Calculated properties

Task: estimate the DFT-r2SCAN result for AgBr₆K₂Sb (space group Fm3̄m).
Answer: unit-cell volume (Z = 4) 1378 Å³